First-principles data

hexagonal intermetallic Hf₂Al (P6₃/mmc, #194) | r2SCAN | volume of the unit cell 118.4 Å³ | number of formula units Z 2
tetragonal intermetallic HfMgAl₂ (P4/mmm, #123) | HSE06 | cell volume (Z = 1) 72.15 Å³ | volume per atom 18.04 Å³
TiSiP (P4/nmm) | PBEsol | unit cell volume 86.20 Å³ | number of atoms in the cell 6
monoclinic actinium yttrium thallium telluride (AcY₂Tl₃Te₆) (C2/m, #12) | HSE06 | cell volume V 884.1 Å³ | number of atoms in the cell 24
RhAl (Cmme) | BEEF-vdW | volume of the unit cell (Z = 8) 228.0 Å³
trigonal TiSSe (P3m1, #156) | LDA | cell volume (Z = 1) 56.32 Å³
cubic nickel gallium carbide (Ni₆Ga₂C) (Fm3̄m, #225) | r2SCAN+rVV10 | unit-cell volume 379.1 Å³ | number of formula units Z 4
cubic Nb (Fm3̄m, #225) | CHGNet 0.3.0 (machine-learned potential) | unit cell volume (4 atoms) 75.72 Å³ | volume per atom 18.93 Å³
orthorhombic intermetallic Hf₃Ni₂Rh (Cmmm, #65) | r2SCAN | unit-cell volume (12 atoms) 195.6 Å³
LaIn2Al2 (I4/mmm) | PBEsol | unit cell volume (10 atoms) 236.7 Å³
HfZr8Os3B12 (Pmm2) | r2SCAN | unit cell volume 289.7 Å³ | number of formula units Z 1 | volume per atom 12.07 Å³
PtPdCuGa (P4mm) | HSEsol | unit cell volume (4 atoms) 54.24 Å³